Compound  Space group  Case  Method  Result
HfV<sub>2</sub>Rh<sub>9</sub>  P-3m1, #164  +1.6% (0001) biaxial strain, out-of-plane dimension fixed  r2SCAN+SOC  near-Fermi-level density of states (DOS, window half-width ≈ 0.4 eV) 0.724 states/eV per atom
Gd<sub>6</sub>SeO<sub>12</sub>  R-3, #148  -  r2SCAN  energy above hull (E<sub>hull</sub>) 21 meV/atom; atomisation energy per atom 6.32 eV atom⁻¹; crystal density 7.70 g/cc